crystal & space group & method & computed band gap [eV] \\
\hline
Rb2SeBr4Cl2 & I4/mmm & HSE06 hybrid DFT & 2.44 \\